Calculated properties

the monoclinic Ag₂Ga₂Te₃Se(001) surface in C2 (terminated by Ag over Te, from the bulk band edges) was studied in r²SCAN+rVV10, where its E_vac − E_CBM equals 4.31 eV.
Within r2SCAN, monoclinic Sr₃RhO₆ in C2/m is found to have a largest on-site spin moment (sphere-integrated) of 1.30 Bohr magnetons.
Within r2SCAN, tetragonal HfCu₄Si₂ in P4₂/mnm is found to have a rigidity modulus of 70.9 GPa, a Young's modulus of 186 GPa, a negative ratio of transverse to axial strain of 0.31, a ρ of 8.74 g/cc, a bulk modulus under hydrostatic loading of 162 GPa and a universal anisotropy of 0.35.
trigonal GaAlP₂ in P3m1 (+2.4% shear strain between [1-100] and [0001]) was studied in PBEsol, where its energy relative to the unstrained structure equals 1.409 meV per atom and its shearing stress (τ) equals 0.929 GPa.
In2Ga3As3Sb2 in R3m was studied in r2SCAN, where its formation enthalpy equals -0.29 eV/atom.
cubic TlBr(110) on a tetragonal CuGaSe₂(110) substrate was studied in r²SCAN+rVV10 with HSE06 band edges, where its barrier height for holes going from TlBr to CuGaSe₂ equals -1.14 eV and its barrier height for electrons going from CuGaSe₂ to TlBr equals -0.653 eV.
Within r²SCAN+rVV10, orthorhombic CsHgScSe₃ in Cmcm is found to have an energy above hull (E_hull) of 40 meV per atom, an atomisation energy per atom of 3.63 eV/atom, a ρ of 5.86 g/cc and a formation energy with SOC of -1.330 eV/atom.
tetragonal LiAg₂AsO₄ in I4̄ was studied in r²SCAN+SOC, where its SOC-induced valence-band spin splitting equals 31 meV and its conduction-band spin splitting Δc equals 0.00 meV.
Within HSE06+SOC, n-type carriers in minrecordite CaZn(CO₃)₂ is found to have a (PF/τ)_max (300 K) of 4.7 ×10¹⁰ W/(m K² s), a (PF/τ)_max (600 K) of 13 ×10¹⁰ W/(m K² s) and a (PF/τ)_max (900 K) of 22 ×10¹⁰ W/(m K² s).
Within N12, Zr3AlC in Pm-3m (remark: without LO-TO splitting) is found to have a maximum zone-center phonon frequency (no LO-TO splitting) of 636 cm^-1.
Within r²SCAN+U, the monoclinic ZnNiP₄O₁₂(111̄) surface in C2/c is found to have a surface energy per unit area of 0.71 J/m².
hexagonal LiNbO₂(0001) on a cubic ZnGa₂O₄(111) substrate was studied in r²SCAN+rVV10 with HSE06 band edges, where its barrier height for holes going from LiNbO₂ to ZnGa₂O₄ equals 3.04 eV and its barrier height for electrons going from ZnGa₂O₄ to LiNbO₂ equals 0.981 eV.